Computed values

CaB₂O₄ in Cccm by PBEsol → unit cell volume 266.9 Å³, number of atoms in the cell 28
CdSnO3 in Pnma by SevenNet-0 (machine-learned potential) → unit cell volume (20 atoms) 253.6 Å³
Ga2Al2As2PSb in P2 by HSE06 → unit cell volume 189.9 Å³, number of formula units Z 1
HfNbC in Pmn2₁ by r2SCAN → unit cell volume 90.96 Å³, number of formula units Z 2